DFT results

Q: What does r²SCAN give for Si5O(PO4)6 in R-3, No. 148?
A: The thermal pressure coefficient along the a axis at 300 K is 1.1 MPa/K, the thermal pressure coefficient along the b axis at 300 K is 1.1 MPa/K and the c-axis thermal pressure coefficient at 300 K is 0.46 MPa/K.

Q: What does r²SCAN+U give for trirutile NiTa2O6?
A: The thermal pressure coefficient along the a axis at 300 K is 3.6 MPa/K, the thermal pressure coefficient along the b axis at 300 K is 3.6 MPa/K and the c-axis thermal pressure coefficient at 300 K is 5.1 MPa/K.